First-principles data

TaNiCu2 (Pmmn, #59); r2SCAN; product of resistivity and electron mean free path along the least favourable axis 28.5 ×10⁻¹⁶ Ω m²
Zn5TeSe4 (I-4m2); r2SCAN with spin–orbit coupling; undoped conductivity σ divided by scattering time τ at 900 K 0.00084 ×10¹⁸ per Ω m s